Simulation summary

Au3In2Sn2 [#12] was studied in DFT (r2SCAN), where its volume equals 24 Å³ per atom.
As2Ge2Te5 [#164] was studied in DFT-LDA, where its volume equals 26 Å³ per atom.